Calculated properties

Calculations on Ba8NiAgAu2 (#10) with DFT-r2SCAN yield a calculated band-gap energy (incl. SOC) of 0.00 eV.